DFT results

Within DFT-HSE06, KLiMg2H6 (space group P312) is found to have an enthalpy of formation of -0.3 eV atom⁻¹.
When HgSe (F-43m) is measured, the formation enthalpy is -58.6 kJ/mol (sphalerite). Within MACE-MPA-0+D3(BJ) (machine-learned potential), zinc blende mercury selenide is found to have an enthalpy of formation of -0.2 eV atom⁻¹.
Within r2SCAN+rVV10, KHTe (space group R3m) is found to have an enthalpy of formation of -0.6 eV atom⁻¹.
Within DFT-r2SCAN, cubic Mg3Pb (space group #221) is found to have an enthalpy of formation of -0.1 eV atom⁻¹.
hexagonal CaMoC2 (space group #194) was studied in DFT-r2SCAN, where its enthalpy of formation equals -0.1 eV atom⁻¹.
trigonal AuCu2In (space group #164) was studied in AM05, where its enthalpy of formation equals 0.2 eV atom⁻¹.
monoclinic N2IO6Br (space group #5) was studied in r2SCAN+D4, where its enthalpy of formation equals -0.2 eV atom⁻¹.
Within DFT-PBE, LiB2O3F (space group P21) is found to have an enthalpy of formation of -2.5 eV atom⁻¹.
monoclinic V6SeS11 (space group #6) was studied in r2SCAN+rVV10, where its enthalpy of formation equals -1.0 eV atom⁻¹.
cubic MgPtGa (space group #216) was studied in DFT-PBEsol, where its enthalpy of formation equals -0.6 eV atom⁻¹.
Within r2SCAN+rVV10, tetragonal SrScSbTe (space group #123) is found to have an enthalpy of formation of -1.3 eV atom⁻¹.
orthorhombic Cs2V2HF5 (space group #63) was studied in r2SCAN+U, where its enthalpy of formation equals -2.6 eV atom⁻¹.
tetragonal AcBi2O4Cl (space group #123) was studied in DFT-r2SCAN, where its enthalpy of formation equals -2.1 eV atom⁻¹.
orthorhombic ThSiTe (space group #65) was studied in r2SCAN+rVV10, where its enthalpy of formation equals -1.0 eV atom⁻¹.
Li7Pd6Pb5 (space group P-62m) was studied in DFT-r2SCAN, where its enthalpy of formation equals -0.4 eV atom⁻¹.
Within DFT-r2SCAN, rhombohedral ScMgH4 (space group #166) is found to have an enthalpy of formation of -0.5 eV atom⁻¹.